With r2SCAN, we obtain for Sr2Zr3N5 (P21/m, No. 11) a unit cell volume (Z = 2) of 281.8 Å³. With PBEsol, we obtain for PdNiGe (P4/nmm, No. 129) a unit cell volume (Z = 2) of 79.67 Å³. Calculations on Cd5SSeTe3 (Cm, No. 8) with Stillinger-Weber (force field) yield a unit cell volume of 613.8 Å³ and a number of formula units Z of 2. With PBEsol, we obtain for Ba2In2O5 (I-42m, No. 121) a unit cell volume of 308.6 Å³, a number of formula units Z of 2 and a volume per atom of 17.15 Å³. Calculations on Sn5C7Si4 (P3m1, No. 156) with PBEsol yield a unit cell volume of 234.4 Å³ and a number of formula units Z of 1. Calculations on SrRhPdGa2 (P4/nmm) with r2SCAN yield a unit cell volume of 194.2 Å³ and a number of formula units Z of 2. With PBEsol, we obtain for rock salt ZrC a unit cell volume of 101.7 Å³, a number of atoms in the cell of 8 and a volume per atom of 12.72 Å³. With r²SCAN+rVV10, we obtain for Ti2SeS3 (P-3m1, No. 164) a unit cell volume of 240.1 Å³ and a number of atoms in the cell of 12. With PBEsol, we obtain for Ba3Bi2O7 (I4/mmm, No. 139) a unit cell volume of 418.4 Å³ and a number of atoms in the cell of 24. Calculations on WMoP3Sb (Cm, No. 8) with PET-MAD-S 1.6 (machine-learned potential) yield a unit cell volume of 197.6 Å³, a number of formula units Z of 2 and a volume per atom of 16.46 Å³. Calculations on Sr (Im-3m, No. 229) with r²SCAN+rVV10 yield a unit cell volume (2 atoms) of 109.4 Å³. With r2SCAN, we obtain for CaLaPdCu (Amm2, No. 38) a unit cell volume (8 atoms) of 196.1 Å³. Calculations on In6N5As (P31m, No. 157) with r2SCAN yield a unit cell volume (Z = 1) of 207.6 Å³. With PET-OMAD-S+D3(BJ) (machine-learned potential), we obtain for B6AlSb7 (Cm, No. 8) a unit cell volume of 521.3 Å³ and a number of formula units Z of 2. With OFR2, we obtain for Mg2ScAl3O8 (R-3m, No. 166) a unit cell volume (hexagonal axes, Z = 3) of 422.4 Å³. Calculations on La2Y4Li5Cd (I4/mmm) with r2SCAN yield a unit cell volume of 653.5 Å³, a number of formula units Z of 2 and a volume per atom of 27.23 Å³.